DFT results

According to HSE06, W$_{2}$CaSrO$_{8}$ (I-4) has a cell volume of 337.7 Å³, a number of formula units Z of 2 and a volume per atom of 14.07 Å³.

At the r2SCAN level, BiAg$_{2}$SbSe$_{4}$ (Imma) shows a unit cell volume (Z = 4) of 781.0 Å³.

At the PBEsol level, NiPtRhRu (Pmmm) shows a volume of the unit cell of 52.63 Å³ and a number of formula units Z of 1.

According to HISS, GePb$_{3}$C$_{3}$Sn (Amm2) has a cell volume (Z = 2) of 321.6 Å³.